r²SCAN gives rhombohedral Sc(H2PO4)3 (R3c, #161) a Fröhlich coupling constant α for holes of 9.16 and an effective longitudinal optical phonon frequency of 73 meV.
r²SCAN predicts that monoclinic Mg3Pd6Cu (P2_1/m, #11) has a partial DOS of Pd 4d states at EF per eV and Pd atom of 0.17 and a partial DOS of Cu 3d states at EF per eV and Cu atom of 0.13.
DD-RSH-CAM gives Va_Ag in hexagonal La3AgSiSe7 (P6_3, #173) an E(0/+) - E_VBM of 0.35 eV, a donor ionization energy (0/+) of 2.18 eV, an acceptor ionization energy (-/0) of 0.66 eV and an E_CBM - E(-/0) of 1.87 eV.
PET-OMat-S+D3(BJ) (machine-learned potential) gives tetragonal K2LiAg3V2O8 (P-4, #81) (-1% biaxial strain in the (001) plane) a V/N of 14.8 Å³ per atom.